r2SCAN gives Li2TiO3 [C2/c] a unit cell volume (Z = 4) of 206.0 Å³ and a volume per atom of 8.583 Å³.
MACE-MPA-0 (machine-learned potential) gives AlIn5Pt3 [P3m1, No. 156] a unit cell volume (9 atoms) of 197.0 Å³.
PET-OMAD-S (machine-learned potential) predicts that VWC2 [P4/mmm] has a unit cell volume (Z = 1) of 38.38 Å³ and a volume per atom of 9.595 Å³.
GFN1-xTB (tight binding) predicts that AlGa5N6 [P31m, No. 157] has a unit cell volume (12 atoms) of 154.2 Å³.
rVV10 gives C7H6ClN3O4S2 [P1, No. 1] (remark: doubtful: the cell isn't fully relaxed) a unit cell volume of 259.3 Å³ and a number of atoms in the cell of 23.
r2SCAN+rVV10 gives RhBa6P2Cl3 [C2/m, No. 12] a unit cell volume of 813.6 Å³ and a number of formula units Z of 2.
rVV10 gives SbPSSe2 [Cm, No. 8] a unit cell volume of 515.0 Å³ and a number of formula units Z of 4.
r2SCAN predicts that La2CePN5 [P4/ncc] has a unit cell volume (Z = 4) of 517.0 Å³.